Nb₃VO₁₀ (niobium vanadium oxide) in Pm by PET-OMAD-S+D3(BJ) (machine-learned potential) (remark: doubtful: the cell and its end members may not have kept one structure) → energy of mixing ΔE_mix (reference states: V₂O₅ and Nb₂O₅, both in space group Pmmn) 12.07 meV per atom